DFT results

Calculations on TiWRu$_{2}$Si$_{4}$ (space group P2/m) with PET-OMat-S (machine-learned potential) yield a cell volume of 114.3 Å³ and a number of formula units Z of 1. Calculations on KNa3Cu4S4 (space group C2/m) with PET-MAD-S 1.6+D3(BJ) (machine-learned potential) yield a volume of the unit cell (24 atoms) of 435.1 Å³. Calculations on Ba$_{4}$SrMn$_{2}$O$_{9}$ (space group P321) with r2SCAN+U yield a unit cell volume of 747.8 Å³, a number of formula units Z of 3 and a volume per atom of 15.58 Å³. With r2SCAN+rVV10, we obtain for CsKGeSe$_{3}$ (space group C2/m) a volume of the conventional unit cell of 812.9 Å³, a number of formula units Z of 4 and a volume per atom of 33.87 Å³. Calculations on In$_{2}$O (space group Pn$\bar{3}$m) with PET-MAD-S 1.6 (machine-learned potential) yield a unit-cell volume of 123.9 Å³ and a number of atoms in the cell of 6. With r2SCAN+rVV10, we obtain for KCoTiO$_{4}$ (space group P2$_{1}$/m) a volume of the conventional unit cell of 180.3 Å³, a number of atoms in the cell of 14 and a volume per atom of 12.88 Å³. With GGA-PBEsol, we obtain for ZrTi$_{2}$O$_{6}$ (space group C222) a unit cell volume of 385.0 Å³, a number of formula units Z of 2 and a volume per atom of 21.39 Å³. With rev-vdW-DF2, we obtain for Cu$_{3}$PO$_{4}$ (space group P$\bar{3}$m1) a cell volume V (Z = 2) of 183.4 Å³. Calculations on Ge$_{3}$Si (space group R3m) with r²SCAN yield a unit cell volume (hexagonal axes) of 264.4 Å³, a number of formula units Z of 3 and a volume per atom of 22.03 Å³. With GGA-PBE, we obtain for MgOsGa$_{2}$ (space group P4$_{2}$/mnm) a cell volume (16 atoms) of 297.9 Å³. Calculations on TiTaO$_{4}$ (space group Cmmm) with GGA-PBE yield a volume of the conventional unit cell (12 atoms) of 137.5 Å³. With r²SCAN, we obtain for CoOsS$_{4}$ (space group P2$_{1}$/c) a unit cell volume (Z = 2) of 175.4 Å³. Calculations on wurtzite InAs with r²SCAN yield a conventional cell volume of 114.0 Å³ and a number of formula units Z of 2. Calculations on SrAg2PbCl6 (space group R-3) with r²SCAN yield a conventional cell volume (hexagonal axes, 30 atoms) of 879.7 Å³ and a volume per atom of 29.32 Å³. Calculations on zinc-blende SiGe (space group F-43m) with r²SCAN yield a unit cell volume of 170.3 Å³ and a number of atoms in the cell of 8. With GGA-PBEsol, we obtain for InGaAlSb$_{3}$ (space group Imm2) a unit cell volume (12 atoms) of 369.2 Å³.